Calculated properties

| compound | symmetry | theory | calculated band gap [eV] |
|---|---|---|---|
| W4TaZr | F-43m | r²SCAN | 0.0 |